crystal  space group  functional  result
In6WO12  R-3  r2SCAN  conventional cell volume (hexagonal axes, Z = 3) 706.7 Å³
Pb3Cd2Se5  R-3m, #166  HSE06  unit cell volume (hexagonal axes) 799.4 Å³; number of formula units Z 3
Fe3PdN  Pm-3m  rVV10  unit-cell volume (5 atoms) 58.55 Å³
Mg3Sc2Rh  P4/mmm, #123  HSE06  unit-cell volume 126.2 Å³; number of formula units Z 1